Computed values

* Sc5Zr4TiCo5Ni5As10 [R3m, #160]: r2SCAN conventional cell volume (hexagonal axes, 90 atoms) 1447 Å³, volume per atom 16.08 Å³
* TiTa2NbC4 [I-4m2, #119]: r2SCAN volume of the conventional unit cell 174.7 Å³, number of formula units Z 2, volume per atom 10.92 Å³
* Cs2LiV3F12 [R-3m, #166]: r2SCAN+U conventional cell volume (hexagonal axes) 834.3 Å³, number of formula units Z 3, volume per atom 15.45 Å³
* KGeTaO5 [P-1, #2]: r2SCAN volume of the unit cell 214.6 Å³, number of formula units Z 2, volume per atom 13.41 Å³
* Ba3HfNb4O15 [P4bm, #100]: r2SCAN unit cell volume 650.4 Å³, number of formula units Z 2, volume per atom 14.14 Å³
* BaSrTe2O8 [R-3, #148]: MS-PBEl cell volume (hexagonal axes) 656.5 Å³, number of atoms in the cell 36, volume per atom 18.24 Å³
* ZnTiCSe [R3m, #160]: r2SCAN cell volume (hexagonal axes, 12 atoms) 212.8 Å³
* RbBSe3 [P2_1/c, #14]: PBEsol unit cell volume (20 atoms) 526.3 Å³
* Ti2Co2Ga [P4/mbm, #127]: r2SCAN cell volume 135.3 Å³, number of formula units Z 2
* TiWRu2 [P4/mmm, #123]: AM05 cell volume 56.98 Å³, number of formula units Z 1, volume per atom 14.24 Å³
* Cu2InAlTeSe3 [P1]: MACE-MPA-0+D3(BJ) (machine-learned potential) cell volume 193.6 Å³, number of atoms in the cell 8
* ErPdSb [F-43m]: optB86b-vdW volume of the unit cell 275.8 Å³, number of atoms in the cell 12